orthorhombic EuCo2Ga3 (Cmcm) | DFT-r2SCAN (remark: metallic, and in good metals electrons carry most of the heat) | B/G: 1.82 | longitudinal acoustic velocity: 4.51 km s⁻¹ | transverse sound velocity: 2.54 km s⁻¹ | average elastic wave velocity vm: 2.83 km s⁻¹ | Debye temp.: 329 K | amorphous limit of the lattice thermal conductivity: 0.82 W m⁻¹ K⁻¹